DFT results

According to r²SCAN+rVV10, AuCu₂Cs₂Br₆ [No. 12] has a Fermi-level DOS projected onto Cu 3d orbitals (per eV per Cu atom) of 0.25, a Fermi-level DOS projected onto Au 5d orbitals (per eV per Au atom) of 0.49 and a Fermi-level DOS projected onto Br 4p orbitals (per eV per Br atom) of 0.18. According to r2SCAN, Cr₂ZnO₇ [No. 4] (remark: signs depend on the cell's orientation) has a piezoelectric matrix element d34 (strain-charge form) of -7.3 pC/N and a piezoelectric matrix element d36 (strain-charge form) of 6.7 pC/N. According to r2SCAN, FeV₂B₂ [No. 71] has a C11 of 431 GPa, a C12 of 146 GPa, a C13 of 189 GPa, a C22 of 530 GPa, a C23 of 93.4 GPa and a C33 of 520 GPa. According to r2SCAN, ZnRuMg [No. 74] has a resistivity–mean free path product along the worst axis of 15.5 ×10⁻¹⁶ Ω m². According to r2SCAN, Ag₆HfSc [No. 25] has a R(450 nm) of 44 %, a R(550 nm) of 53 %, a R(633 nm) of 56 % and a R(650 nm) of 56 %. According to r2SCAN, Au₅MgSr [No. 119] has a R(450 nm) of 54 %, a R(550 nm) of 70 %, a R(633 nm) of 69 % and a R(650 nm) of 68 %. According to r2SCAN, BeSr₂Si₂O₇ [No. 113] has an in-plane electron effective mass m*ab of 0.46 m₀ and a me*[001] of 0.49 m₀. At the r2SCAN level, SnCr₄S₈ [No. 216] shows an electron density-of-states effective mass of 0.33 m₀, an effective conduction band density of states (300 K) of 4.8e+18 cm⁻³, a gap to the next-higher conduction band in the same spin channel of 0.90 eV, a hole mass of 2.8 m₀, a mdh* of 7.5 m₀ and a 300 K effective density of valence-band states NV of 5.2e+20 cm⁻³. At the r2SCAN level, BaZnBO₃F [No. 174] shows a high-frequency dielectric constant of 2.90, a lowest zone-center optical phonon frequency of 119 cm^-1, a frequency of the highest optical mode at the Γ point (LO–TO splitting included) of 1348 cm^-1, a lowest IR-active phonon frequency of 119 cm^-1 and a Δn(0) of 0.45. At the r2SCAN level, InCu₂SeS₂ [No. 9] shows an average Bader volume per Cu atom of 14.0 Å^3, an average Bader volume per In atom of 19.1 Å^3, an average Bader volume per Se atom of 27.9 Å^3 and an average Bader volume per S atom of 25.0 Å^3. According to r2SCAN, GaAu₆Mn [No. 12] has an average partial charge on manganese by Bader partitioning of 1.09 e, an average partial charge on gold by Bader partitioning of -0.31 e and an average partial charge on gallium by Bader partitioning of 0.74 e. According to r2SCAN, Cs-I has a distance to the convex hull of 0.0 meV/atom, an E_coh per atom of 0.68 eV per atom and a mass density of 1.79 g/cm³. Experiment gives it a cohesive energy of 0.804 eV per atom (0 K) and a density of 1.873 g/cm³ (bcc, 293 K). At the HSE06 level, HfTe3O8 [Ia-3] shows a calculated Eg of 5.32 eV. At the HSE06+D3(BJ) level, C₄H₄TlI₃N₂ [No. 2] (at 2 GPa) (remark: doubtful) shows a CBM effective mass of 1.11 m₀. According to r²SCAN + SOC, ZrCu₂TeSe₂ [No. 12] (remark: The undoped crystal's own electrons and holes change the coefficient by 10 μV/K or more up to 10¹⁸ per cm³ at 300 K, up to 10¹⁹ at 600 K and up to 10²⁰ at 900 K, and the second set's often at heavier doping and lower temperature too. Those values hang on the gap, and on giving electrons and holes the same relaxation time. r2SCAN usually makes a gap too narrow. HSE06 gives these bands a gap of 0.57 eV) has an undoped electrical conductivity over relaxation time along the best-conducting direction at 300 K of 0.10 ×10¹⁸ per Ω m s, an undoped electrical conductivity over relaxation time along the best-conducting direction at 600 K of 1.9 ×10¹⁸ per Ω m s, an undoped electrical conductivity over relaxation time along the best-conducting direction at 900 K of 5.8 ×10¹⁸ per Ω m s, an undoped conductivity-to-relaxation-time ratio in the second most conductive principal direction at 300 K of 0.023 ×10¹⁸ per Ω m s, an undoped conductivity-to-relaxation-time ratio in the second most conductive principal direction at 600 K of 0.40 ×10¹⁸ per Ω m s and an undoped conductivity-to-relaxation-time ratio in the second most conductive principal direction at 900 K of 1.3 ×10¹⁸ per Ω m s. According to r²SCAN+rVV10, Tl2Se3 [C2/c] has a modulus of elasticity in shear of 8.2 GPa, a modulus of elasticity in tension of 22.5 GPa, a ν of 0.37, a mass density of 7.78 g/cm³, a bulk modulus of 27.5 GPa and an AU of 4.5. At the PET-OMAD-S (machine-learned potential) level, ordered IrBiTe₀.₂₅Se₀.₇₅ [No. 146] shows a single-crystal elastic constant C44 of 76.21 GPa, a Poisson's ratio νH in the Hill approximation of 0.264, a longitudinal wave speed cL in a polycrystal of 4.143 km/s, a polycrystalline transverse sound velocity of 2.345 km/s and a θD from elastic constants of 279.4 K. According to r2SCAN, Sn₃PdIr₂Sc₃ [No. 189] has a formation enthalpy of -0.88 eV per atom. According to AM05, CdSe [No. 136] has a calculated Eg of 0.70 eV. Experimentally, CdSe (phase not stated) has a band gap of 1.7 eV (n-type electrode). According to r²SCAN+rVV10, a neutral Ag vacancy defect in HgAg₂GeTeS₃ [No. 1] (Ag-rich) has a ΔEf of 0.68 eV. According to r2SCAN, InIrLa₃ [No. 65] has a Fermi-level DOS projected onto La 5d orbitals (per eV per La atom) of 0.64, a Fermi-level DOS projected onto La 4f orbitals (per eV per La atom) of 0.076, a Fermi-level DOS projected onto Ir 5d orbitals (per eV per Ir atom) of 0.15, a Fermi-level DOS projected onto In 5s orbitals (per eV per In atom) of 0.013 and a Fermi-level DOS projected onto In 5p orbitals (per eV per In atom) of 0.31. According to r2SCAN, cubic Laves phase Al₂Er(1 1 1) surface (top layer Er, then Al) has an E_vac − EF of 3.35 eV. At the r2SCAN level, beta-KSiH₃ shows a mass density of 1.47 g/cm³, an energy relative to competing phases of 42 meV/atom and an E_coh per atom of 2.69 eV per atom. At the HSE06 level, an As substitutional on S in Ag₃LaP₂S₈ [No. 15] (site 8f at 0.13 0.05 0.02) shows a (0/1+) thermodynamic transition level below the conduction band edge of 2.76 eV, a (1-/0) thermodynamic transition level above the valence band edge of 1.34 eV and a (1-/0) thermodynamic transition level below the conduction band edge of 1.70 eV.